When Hf2Se3 (Cc) is calculated with r2SCAN meta-GGA, the volume of the conventional unit cell (40 atoms) is 903.6 Å³.
When Ag2CuAl2 (#139) is calculated with r2SCAN meta-GGA, the volume of the conventional unit cell (10 atoms) is 154.5 Å³.
When Ti3Sn7O20 (#65) is calculated with r2SCAN meta-GGA, the volume of the conventional unit cell (Z = 2) is 695.4 Å³ and the volume per atom is 11.59 Å³.
When UMn2B2 (I4/mmm) is calculated with r2SCAN meta-GGA, the volume of the conventional unit cell is 122.7 Å³ and the number of formula units Z is 2.
We ran r2SCAN+rVV10 on AgTeI (#91) and found that its volume of the conventional unit cell (Z = 4) is 403.6 Å³ and its volume per atom is 33.63 Å³.
When SrGa2GeN4 (#144) is calculated with r2SCAN meta-GGA, the volume of the conventional unit cell (24 atoms) is 306.7 Å³.
We ran r2SCAN+rVV10 on CsBr3 (Pnma) and found that its volume of the conventional unit cell (16 atoms) is 606.1 Å³.
We ran WC on VRh (#65) and found that its volume of the conventional unit cell is 106.7 Å³, its number of atoms in the cell is 8 and its volume per atom is 13.33 Å³.
We ran r2SCAN meta-GGA on CoNi3In4 (#229) and found that its volume of the conventional unit cell (16 atoms) is 243.5 Å³.
When RuBe3 (#139) is calculated with r2SCAN meta-GGA, the volume of the conventional unit cell (Z = 2) is 74.80 Å³.
We ran r2SCAN meta-GGA on Au6IBr3 (#63) and found that its volume of the conventional unit cell is 1154 Å³ and its number of formula units Z is 4.
We ran r2SCAN+U on SbPO4 (#11) and found that its volume of the conventional unit cell (12 atoms) is 167.8 Å³.
When La8Y2Mg (#12) is calculated with r2SCAN meta-GGA, the volume of the conventional unit cell is 794.2 Å³ and the number of formula units Z is 2.
When CaAg2 (#191) is calculated with HSE06 hybrid DFT, the volume of the conventional unit cell (Z = 1) is 73.51 Å³.
When ZrAg5 (#123) is calculated with r2SCAN meta-GGA, the volume of the conventional unit cell (6 atoms) is 108.4 Å³.
We ran DFT (PBE) on gunningite (ZnSO4·H2O) and found that its volume of the conventional unit cell is 374.0 Å³ and its number of atoms in the cell is 36.
We ran DFT (PBE) on BiInO2Te (#107) and found that its volume of the conventional unit cell is 200.1 Å³, its number of atoms in the cell is 10 and its volume per atom is 20.01 Å³.
We ran r2SCAN+rVV10 on weberite-type La3TaO7 (#63) and found that its volume of the conventional unit cell is 652.5 Å³ and its number of atoms in the cell is 44.
We ran MS0 on SrAg2S2 (#164) and found that its volume of the conventional unit cell (Z = 1) is 112.1 Å³ and its volume per atom is 22.42 Å³.
We ran r2SCAN+U+rVV10 on Rb2MoBr2F4 (#139) and found that its volume of the conventional unit cell is 455.6 Å³, its number of atoms in the cell is 18 and its volume per atom is 25.31 Å³.
When Pt2Al3 (#164) is calculated with vdW-DF-C09, the volume of the conventional unit cell (Z = 1) is 81.20 Å³.
When NbMo7C4 (#156) is calculated with r2SCAN meta-GGA, the volume of the conventional unit cell (Z = 1) is 152.0 Å³.
We ran SevenNet-0 (machine-learned potential) on CrCo8 (#139) and found that its volume of the conventional unit cell (Z = 2) is 192.1 Å³.
When In3FeIr4O14 (#166) is calculated with DFT (PBEsol) (remark: doubtful), the volume of the conventional unit cell (hexagonal axes, 66 atoms) is 734.2 Å³.
We ran r2SCAN meta-GGA on Sc2Mg2Zr (#139) and found that its volume of the conventional unit cell (Z = 2) is 232.6 Å³.
When BaOsGeO6 (#163) is calculated with MACE-MPA-0 (machine-learned potential), the volume of the conventional unit cell is 273.8 Å³ and the number of formula units Z is 2.
We ran r2SCAN+rVV10 on KHg2InSe4 (#23) and found that its volume of the conventional unit cell is 481.0 Å³ and its number of formula units Z is 2.
When TaNbO4 (Pmn21) is calculated with SevenNet-0 (machine-learned potential), the volume of the conventional unit cell (12 atoms) is 145.8 Å³.
We ran r2SCAN meta-GGA on AlWN3 (#11) and found that its volume of the conventional unit cell (10 atoms) is 130.2 Å³ and its volume per atom is 13.02 Å³.
We ran r2SCAN meta-GGA on La2NiPt4Ga3 (#115) and found that its volume of the conventional unit cell (Z = 1) is 189.2 Å³.
When CaAl2As2O7 (R32) is calculated with r2SCAN meta-GGA, the volume of the conventional unit cell (hexagonal axes) is 519.8 Å³, the number of atoms in the cell is 36 and the volume per atom is 14.44 Å³.
We ran DFT (PBEsol) on MgCd2S2Te (#156) and found that its volume of the conventional unit cell is 162.4 Å³ and its number of atoms in the cell is 6.